First-principles data

- Ba-Zn-Al compound Ba3Zn8Al3 (space group Immm): r2SCAN formation enthalpy -0.2 eV per atom
- Mg2ScCr3S8 (space group R-3m): r2SCAN electron effective mass 1.30 m_0
- magnesium oxide MgO, N-N pair (N_{O}–N_{O}): HSE06 (remark: N_O–N_O(+4) may not be converged) total magnetic moment in charge state +4 0 μ_B
- Mn2TiSi (space group Fm-3m), double counting: fixed, kelvin: 600: r²SCAN+DMFT at 600 K with a fixed double counting minimum of the magnetic-ion character at the VBM and at the CBM (DMFT, 0 if gapless or if the gap is set by a wide band) 0.00 %